Computed values

- Al2Cl8Ti [C2/c]: r2SCAN+U+rVV10 bulk-to-shear modulus ratio 1.78, longitudinal sound velocity 3.09 km/s, transverse acoustic velocity 1.75 km/s, average speed of sound 1.95 km/s, Debye characteristic temperature 197 K, minimum lattice thermal conductivity 0.42 W/m·K
- O6PuTlW [Imma]: r2SCAN+U E_hull 144 meV atom⁻¹, mass per unit volume 7.91 g/cm3
- N2SrZr [R-3m]: SevenNet-0 (machine-learned potential) (remark: without LO-TO splitting) highest optical phonon frequency at Γ 572 1/cm
- C15H10BrHgI2N3O [P21/m]: r2SCAN+rVV10 E_hull 261 meV atom⁻¹, atomization energy per atom 4.95 eV/atom, mass per unit volume 3.05 g/cm3, formation energy with SOC -0.061 eV/atom
- Sc2C [P-3m1], -2.25% biaxial strain in the (0001) plane: LDA average volume per atom 16 A^3/atom
- MoO4Tl2 [C2]: r²SCAN (remark: signs depend on the cell's orientation) piezoelectric stress coefficient e34 0.12 C m⁻², piezoelectric stress coefficient e36 -0.06 C m⁻²
- Hf2MoO6 [P-1]: r2SCAN+U shear elastic modulus 115 GPa, Young's modulus E 297 GPa
- K3Te4Tl4 [Immm]: GGA-PBEsol incompressibility 22 GPa
- chalcopyrite GeMgP2: r²SCAN (remark: without LO-TO splitting) highest optical phonon frequency at Γ 389 1/cm
- Cu3MnO12Se4 [P-1]: r2SCAN+U manganese electric field gradient (V_zz) -8.22 ×10²¹ V/m², η of the EFG at Mn 0.87, Mn quadrupolar coupling magnitude 65.6 MHz, Mn NQR frequency ν_NQR (highest line) 17.7 MHz
- La2Au4ZnGa3 [P-4m2]: r²SCAN (remark: metallic, and in good metals electrons carry most of the heat) bulk-to-shear modulus ratio 3.41, longitudinal sound velocity 3.62 km/s, transverse acoustic velocity 1.67 km/s, average speed of sound 1.88 km/s, Debye characteristic temperature 203 K, minimum lattice thermal conductivity 0.51 W/m·K
- lucabindiite (As4ClKO6): r2SCAN+rVV10 potassium electric field gradient (V_zz) 1.45 ×10²¹ V/m², η of the EFG at K 0.00, K quadrupolar coupling magnitude 2.11 MHz, K NQR frequency ν_NQR (highest line) 1.06 MHz, arsenic electric field gradient (V_zz) -25.6 ×10²¹ V/m², η of the EFG at As 0.00